DFT results

crystal; space group; system; functional; remark; result
amorphous Ge44S23Te22Se11; -; -; r2SCAN with HSE06's shift; "a learned potential made the glass; this method failed a lab check: Tauc gap, between like materials"; calculated Tauc bandgap Eg 0.733 eV
double perovskite Ba2InNbO6; -; F-for-O substitution (FO); r2SCAN with HSE06 band edges; further charges may be stable; "ZPL for capture of a valence-band hole (initial charge state 0) 4.16 eV; lattice relaxation energy for hole capture by the 0 charge state 0.95 eV; average phonon energy for hole capture in charge state 0 79 meV; lower bound to the Huang-Rhys S factor for hole capture at a centre in charge state 0 12.0; ΔEb (classical, nonradiative hole capture, q = 0) 2.70 eV; free-to-bound emission peak (radiative hole capture, initial q = 0) 3.21 eV"
rhombohedral Ni2Se3; R-3, #148; -; HSE06; -; electronic DOS in a window of about ±0.2 eV centered on the Fermi energy 0.319 states/eV per atom
MgTiRuIr; F-43m; -2% biaxial strain in the (111) plane; r2SCAN; -; lowest zone-center optical phonon frequency (negative if imaginary) 167.1 cm^-1
tetragonal BaMgAg2Si; I-4m2, #119; -; HSE06; -; lowest zone-center optical phonon frequency (negative if imaginary) 56.00 cm^-1
monoclinic La2Mg2Sb3; C2/m, #12; -; r2SCAN+rVV10; -; net spin magnetic moment including spin–orbit interaction 0.16 μB per formula unit
trigonal ScInTeO6; P312, #149; -; r2SCAN; -; bulk modulus B 165 GPa
SrBiBSe4; C2/m; -; r2SCAN + SOC; -; "valence-band spin splitting 0.00 meV; valence-band spin-splitting coefficient α 0.00 eV Å; spin splitting of the conduction band 0.00 meV; conduction-band spin-splitting constant α 0.00 eV Å"